Y2WO6 in P212121, (011) surface, ending in half a plane of O over half a plane of O and WO by r²SCAN => E − E<sub>VBM</sub> of occupied surface states 0.56 eV, scalar surface stress ½ Tr f (positive if tensile) -0.4 N/m
(210) schafarzikite-type MnSb<sub>2</sub>O<sub>4</sub> surface, half a layer of Mn termination above SbO<sub>2</sub> by r2SCAN+U => E − E<sub>VBM</sub> of occupied surface states 0.27 eV, onset of empty surface states below the bulk CB edge 0.13 eV, scalar surface stress ½ Tr f (positive if tensile) 0.3 N/m
(100) K<sub>2</sub>BeF<sub>4</sub> surface in Pnma, #62, KF termination above K by r²SCAN => E − E<sub>VBM</sub> of occupied surface states 0.40 eV, scalar surface stress ½ Tr f (positive if tensile) -0.3 N/m
Ba2LaAg5S6 in C2/m, (31-1) surface, ending in S over Ag by r²SCAN => E − E<sub>VBM</sub> of occupied surface states 0.10 eV, scalar surface stress ½ Tr f (positive if tensile) 0.2 N/m
CsNiCl3 in P63/mmc, (21-30) surface, ending in Cl over Cl, Cs and Cl by r2SCAN+U+rVV10 => E − E<sub>VBM</sub> of occupied surface states 0.67 eV, onset of empty surface states below the bulk CB edge 0.14 eV, scalar surface stress ½ Tr f (positive if tensile) -0.1 N/m
(101) Na<sub>2</sub>SnO<sub>3</sub> surface in C2/c, #15, O termination above Na<sub>2</sub>SnO by r²SCAN => E − E<sub>VBM</sub> of occupied surface states 0.38 eV, onset of empty surface states below the bulk CB edge 0.18 eV, scalar surface stress ½ Tr f (positive if tensile) 1.4 N/m
(101) Ti<sub>2</sub>Pt<sub>2</sub>GaSb surface in I-42d, #122, half a layer of Pt termination above TiSb, Pt and TiGa by r²SCAN => E − E<sub>VBM</sub> of occupied surface states 0.24 eV, onset of empty surface states below the bulk CB edge 0.49 eV, scalar surface stress ½ Tr f (positive if tensile) 2.1 N/m
(100) BaS<sub>3</sub> surface in P-42<sub>1</sub>m, #113, S termination above BaS by r2SCAN+rVV10 => E − E<sub>VBM</sub> of occupied surface states 0.35 eV, scalar surface stress ½ Tr f (positive if tensile) 0.4 N/m
(0001) corundum-type In<sub>2</sub>O<sub>3</sub> surface in R-3c, #167, In termination above 3 O by r²SCAN => E − E<sub>VBM</sub> of occupied surface states 0.22 eV, scalar surface stress ½ Tr f (positive if tensile) -2.1 N/m
BaYCuS3 in Cmcm, (011) surface, ending in Cu over S by r²SCAN => E − E<sub>VBM</sub> of occupied surface states 0.61 eV, scalar surface stress ½ Tr f (positive if tensile) 1.0 N/m
(130) Ca<sub>3</sub>As<sub>4</sub> surface in Fdd2, #43, 2 As termination above 3 Ca by r2SCAN+rVV10 => E − E<sub>VBM</sub> of occupied surface states 0.31 eV, scalar surface stress ½ Tr f (positive if tensile) 0.8 N/m
(11-20) BaCa<sub>6</sub>O(PO<sub>4</sub>)<sub>4</sub> surface in R-3m, #166, 2 Ca termination above 4 O by r²SCAN => E − E<sub>VBM</sub> of occupied surface states 0.38 eV, scalar surface stress ½ Tr f (positive if tensile) 0.1 N/m
(111) Sr<sub>2</sub>MnTiO<sub>6</sub> surface in Fm-3m, #225, half a layer of Mn termination above SrO<sub>3</sub> by r2SCAN+U => E − E<sub>VBM</sub> of occupied surface states 0.11 eV, onset of empty surface states below the bulk CB edge 0.49 eV, scalar surface stress ½ Tr f (positive if tensile) -2.6 N/m
(001) SrS<sub>3</sub> surface in P-42<sub>1</sub>m, #113, 2 S termination above S by r²SCAN => E − E<sub>VBM</sub> of occupied surface states 0.49 eV, scalar surface stress ½ Tr f (positive if tensile) 0.6 N/m
(10-11) InAlO<sub>3</sub> surface in P6<sub>3</sub>/mmc, #194, half a layer of In termination above 2 O by r²SCAN => E − E<sub>VBM</sub> of occupied surface states 0.46 eV, onset of empty surface states below the bulk CB edge 1.00 eV, scalar surface stress ½ Tr f (positive if tensile) 0.8 N/m
(110) AlF<sub>3</sub> surface in Pm-3m, #221, half a layer of F termination above AlF by r²SCAN => E − E<sub>VBM</sub> of occupied surface states 2.09 eV, scalar surface stress ½ Tr f (positive if tensile) -1.0 N/m
BaSrMn2O6 in P63/mmc, (10-10) surface, ending in half a plane of Ba2O2 over 2 O by r2SCAN+U => E − E<sub>VBM</sub> of occupied surface states 0.15 eV, onset of empty surface states below the bulk CB edge 0.27 eV, scalar surface stress ½ Tr f (positive if tensile) 0.6 N/m
CuAlGeS4 in I-4, (110) surface, ending in half a plane of GeS2 over CuAlS2 by r²SCAN => E − E<sub>VBM</sub> of occupied surface states 0.18 eV, onset of empty surface states below the bulk CB edge 0.11 eV, scalar surface stress ½ Tr f (positive if tensile) 1.6 N/m